DFT results

[r²SCAN+U] BiCrSnO₆ (No. 102), absolute temperature 600 K: third- to second-order force ratio F_3/F_2 in percent at classical thermal displacements = 20, percentage contribution of four-phonon processes to the scattering of heat-carrying phonons = 8, coherences' conductivity κ_C as a percentage of total lattice thermal conductivity = 5
[HISS] BaTiMnAs₂O (No. 47): calculated band-gap energy = 0.0 eV
[HSE06] TaW₆Ru (No. 123): electronic density of states near the Fermi level (within about 0.2 eV) = 0.524 states/eV per atom, Hill shear modulus = 139.7 GPa, Young's modulus E in the Hill approximation = 365.0 GPa, elastic stiffness coefficient c11 = 499.8 GPa, elastic stiffness coefficient c12 = 222.7 GPa, elastic stiffness coefficient c13 = 220.2 GPa
[HSE06] Ca₃LaRh₄Sn₈ (No. 8): electronic density of states near the Fermi level (within about 0.4 eV) = 0.307 states/eV per atom, ΔH_mix relative to CaRhSn₂ (Cmcm) and LaRhSn₂ (Cmcm) = -1.146 meV/atom
[r²SCAN] WPt8 (I4/mmm): CIELAB lightness L* = 87, CIELAB red-green coordinate a* = 0.00, color parameter b* = -1, C*_ab = 1
[r²SCAN+rVV10 with HSE06 band edges] Fm-3m ScN(100) on Immm Na2PtO2(001), fit 2: valence band offset (ScN relative to Na₂PtO₂) = 0.721 eV, conduction band offset (ScN relative to Na₂PtO₂) = -1.54 eV
[r²SCAN] CuMgP2O7 (P-1): energy above hull (E_hull) = 27 meV/atom, cohesive energy per atom = 5.21 eV/atom, ρ = 3.50 g cm⁻³
[optB88-vdW] PdAuIn₃ (No. 10), superlattice, 1/1 stacking: electronic density of states near the Fermi level (within about 0.4 eV) = 0.311 states/eV per atom
[r²SCAN] LaYAu₃ (No. 63): occupation n_5d per Au atom = 9.6, occupied Au 5d band center relative to the Fermi level = -4.90 eV
[r²SCAN, with HSE06's ε∞] BaAg(SO₄)₂ (No. 12): maximum zone-center phonon frequency with LO-TO splitting = 1263 cm^-1
[r²SCAN] CsZnF4 (C2/c): ΔH_f = -2.4 eV/atom
[HSE06 + SOC] In₂S (No. 157), conduction electrons: Seebeck coefficient (1e+18 cm⁻³ doping, 900 K) = 56 uV/K, Seebeck coefficient (1e+19 cm⁻³ doping, 900 K) = 54 uV/K, Seebeck coefficient (1e+20 cm⁻³ doping, 900 K) = 36 uV/K, Seebeck coefficient (1e+21 cm⁻³ doping, 900 K) = -87 uV/K
[HSE06] Zn₂TaN₃ (No. 36), V_{N}, at (0.16, 0.17, 0.38) on the 8b Wyckoff position: acceptor level (−/0) above E_v = 3.00 eV, acceptor level (−/0) below E_c = 0.49 eV, double acceptor level (2−/−) above E_v = 3.37 eV, double acceptor level (2−/−) below E_c = 0.13 eV
[PBEsol] Fe₂Co (No. 164), under biaxial strain of +3% in the (0001) plane: net magnetization = 2.3 μB per atom
[r²SCAN+U] Sr₂CoRuO₆ (No. 12), absolute temperature 600 K: lattice contribution to the thermal conductivity = 2.4 W/mK, isotopically pure κ_ph = 2.4 W/mK, phonon thermal conductivity κ_ph in grains of size 100 nm = 2.2 W/mK, thermal diffusivity due to phonons = 0.73 mm²/s, constant-volume heat capacity = 3.26 MJ/(m³ K), heat-capacity-weighted relative anharmonic linewidth (% of phonon frequency) = 6.3
[r²SCAN] Ti₂PTe (No. 160): volume per atom = 18 A^3/atom
[PBEsol] Ca₃Pd₂Ga₂ (No. 57): median phonon energy weighted by contribution to the resistivity at 77 K = 12 meV
[r²SCAN+rVV10 with HSE06 band edges] Pmmn Cu3Sn(100) on P-3m1 CaCd2Sb2(0001) (remark: this method failed a lab check: a barrier's change between two metals on one substrate): electron Schottky barrier = 0.66 eV, hole Schottky barrier = -0.08 eV
[r²SCAN+rVV10] CuGaSnSe₄ (No. 82): elastic stiffness C16 = -0.4 GPa
[r²SCAN+rVV10] film of MgTe(101̄0) (P6₃mc) on Ba₂TiO₄(001) (P2₁/c): interface separation energy = 1.14 J m-2, minimum distance across the interface d_min = 1.95 Å, interfacial dipole energy = 3.31 eV
[HISS] HfNi₂Si₂ (No. 139): electronic density of states near the Fermi level (within about 0.4 eV) = 0.331 states/eV per atom
[r²SCAN] SrMgRhZn (No. 160): free-carrier plasma energy without interband screening = 3.93 eV, lowest of the three principal unscreened plasma energies = 2.66 eV, first (lowest) plasmon energy = 5.70 eV, plasmonic FOM (−Re ε/Im ε) at 633 nm = 0.48, solar absorptance of an opaque sample = 38 %, visible light transmission (VLT) through a 10 nm film = 33 %
[r²SCAN] Sr₂AuGa₇ (No. 115): ε″ (interband, 0.5 eV) = 59, ε″ (interband, 0.75 eV) = 33, ε″ (interband, 1 eV) = 20, ε″ (interband, 1.25 eV) = 19, ε″ (interband, 1.5 eV) = 17, ε″ (interband, 2 eV) = 26
[r²SCAN] K₃SrNb₄O₁₂ (No. 229): transport spin polarisation P_t (negative for minority spin) = 0.00 %, min. plasma freq. over all directions = 2.94 eV, largest principal plasma frequency = 2.94 eV, product of bulk resistivity and electron mean free path = 30.2 10⁻¹⁶ Ω m², best-axis resistivity scaling figure of merit ρ_0 × λ = 30.2 10⁻¹⁶ Ω m², resistivity × electron MFP, worst axis = 30.2 10⁻¹⁶ Ω m²